## ErOsSi in Cmcm, no. 63
r²SCAN results
unit cell volume (12 atoms): 212.8 Å³

## NaCuC2 in P4/mmm
rev-vdW-DF2 results
unit cell volume: 68.42 Å³
number of atoms in the cell: 4

## NaLiGeO3 in C2/m, no. 12
HSE results
unit cell volume (24 atoms): 226.1 Å³

## AlLi in P-6m2, no. 187
PBE+D3 results
unit cell volume (Z = 1): 30.64 Å³

## CsLuAg8Sb4 in C2/m
GGA-PBE results
cell volume V (28 atoms): 675.4 Å³

## Sr2CaI6 in P-62m, no. 189
MACE-MPA-0 (machine-learned potential) results
unit cell volume: 339.3 Å³
number of formula units Z: 1

## In2Al2As3P in Amm2
GGA-PBEsol results
unit cell volume: 394.3 Å³
number of formula units Z: 2

## VGe2Sb in R3m, no. 160
GGA-PBEsol results
unit cell volume (hexagonal axes, 12 atoms): 229.7 Å³